When Hf₂MoTiO₈ in P4̄m2, #115 is calculated with DFT-PBE (remark: another spin order may be lower), the total spin moment is 1.92 μB/formula unit.
When KLaTiO$_{4}$ in #129 is calculated with r2SCAN+rVV10, the magnetic moment is 0.00 μB/formula unit.
We ran r2SCAN+U on CaCrRhO4 in P21/m and found that its net moment is 0.00 μB per formula unit.
We ran DFT-r2SCAN on MoB2 in R-3m and found that its total spin moment per formula unit is 0.00 μB.
When Ni$_{10}$Au$_{2}$InCo$_{3}$ in #47 is calculated with DFT-r2SCAN (remark: another spin order may be lower), the total magnetic moment is 12.55 μB per formula unit.
When Co$_{2}$AsO$_{6}$ in #162 is calculated with r2SCAN-L (remark: another spin order may be lower), the magnetic moment is 1.00 μB per formula unit.
We ran revPBE+D3 on delafossite PdCrO$_{2}$ (remark: in its own antiferromagnetic order) and found that its net moment is 0.00 μB/formula unit.
We ran DFT-r2SCAN on CaZr4N5 in I4/m and found that its net magnetic moment is 0.00 μB per formula unit.
We ran DFT-r2SCAN on ScInF₄ in Cmcm, #63 and found that its net magnetic moment per formula unit is 0.00 μB.
When BaEu$_{2}$NiO$_{5}$ in #71 is calculated with r2SCAN+U, the magnetic moment is 0.00 μB per formula unit.
We ran DFT-r2SCAN on KOsF$_{8}$ in #129 and found that its net moment is 0.00 μB per formula unit.
We ran DFT-PBE on V3Pt5C2 in P4/mbm and found that its magnetic moment is 0.07 μB per formula unit.
When MgTi$_{4}$S$_{8}$ in #166 is calculated with DFT-r2SCAN, the total spin moment is 0.90 μB per formula unit.
We ran DFT-r2SCAN on RbNi$_{4}$Sb$_{12}$ in #204 and found that its net magnetic moment is 0.00 μB/formula unit.
When Fe$_{4}$SeTe$_{3}$ in #99 is calculated with PBE+D3(BJ) (remark: another spin order may be lower), the net magnetic moment per formula unit is 7.80 μB.
We ran r2SCAN+U on FeSb$_{2}$O$_{6}$ in #71 (remark: the magnetic order is undecided) and found that its net moment is 0.00 μB/formula unit.